Computed values

At the r2SCAN+U level, Pb2CoPuO6 in C2/m shows a magnitude of m_s(Co) with SOC of 2.55 μB, a magnitude of m_s(Pu) with SOC of 1.98 μB and a total spin moment (SOC included) of 4.88 μB per formula unit.

At the r2SCAN+rVV10 level, rhombohedral UHSeBr in R3m shows a magnitude of m_s(U) with SOC of 1.55 μB and a total spin moment (SOC included) of 1.89 μB per formula unit.

At the r²SCAN level, trigonal MoNaTeO₆ in P-31c shows a magnitude of m_s(Mo) with SOC of 0.42 μB.

According to r2SCAN+U, CuHfF6 in I4/mmm has a magnitude of m_s(Cu) with SOC of 0.84 μB.

At the r²SCAN level, tetragonal Ru₅CoTa₂B₂ in P4/mbm shows a magnitude of m_s(Co) with SOC of 2.36 μB and a total spin moment (SOC included) of 3.56 μB per formula unit.

According to r2SCAN+rVV10, trigonal TcTlRbCl₆ in P-31c has a magnitude of m_s(Tc) with SOC of 2.04 μB.

At the r²SCAN level, orthorhombic HfSc₄Y in Amm2 shows a magnitude of m_s(Y) with SOC of 0.24 μB and a total spin moment (SOC included) of 1.66 μB per formula unit.

According to r2SCAN+rVV10, MnCr2VTe6 in R3 has a magnitude of m_s(Mn) with SOC of 3.98 μB, a magnitude of m_s(Cr) with SOC of 3.27 μB, a magnitude of m_s(V) with SOC of 2.23 μB, a magnitude of m_s(Te) with SOC of 0.19 μB and a total spin moment (SOC included) of 12.14 μB per formula unit.

According to r2SCAN+rVV10, monoclinic PaYCs₂S₄ in P2/m has a magnitude of m_s(Pa) with SOC of 1.10 μB.

According to r2SCAN+U, rhombohedral FeSn₃P₆O₂₄ in R3 has a magnitude of m_s(Fe) with SOC of 4.05 μB and a total spin moment (SOC included) of 8.00 μB per formula unit.

At the r2SCAN+rVV10 level, triclinic PuSe₂Br₂ in P-1 shows a magnitude of m_s(Pu) with SOC of 4.08 μB.

According to r2SCAN+U, cubic UYF₆ in Fm-3m has a magnitude of m_s(U) with SOC of 2.40 μB and a total spin moment (SOC included) of 2.91 μB per formula unit.

At the r²SCAN level, cubic GaPtCoSc in F-43m shows a magnitude of m_s(Co) with SOC of 1.59 μB.

According to r²SCAN, hexagonal AuNiS₂ in P6₃/mmc has a magnitude of m_s(Ni) with SOC of 0.79 μB.

According to r²SCAN, tetragonal Ni₂UGe₂ in I4/mmm has a magnitude of m_s(U) with SOC of 2.17 μB.

At the r2SCAN+rVV10 level, monoclinic Pu₂TlNa₃Se₆ in C2/m shows a magnitude of m_s(Pu) with SOC of 4.04 μB.